Computed values

1. RhCoFe2P2 (Pmc2_1, #26): r²SCAN + SOC orbital moment μL of Rh for b-axis magnetisation 0.005 μB, orbital moment of Rh for c-axis magnetisation 0.006 μB
2. LaFe2Al (Pmma): r²SCAN + SOC orbital moment of La for c-axis magnetisation -0.002 μB